Simulation summary

Li₃MnOF₃ [No. 129] was studied in r2SCAN+U, where its magnetization M equals 0.00 μB/atom.

Within DFT (r2SCAN), KNaCa₂(CO₃)₂F₂ [No. 164] is found to have a magnetization M of 0.00 μB/atom.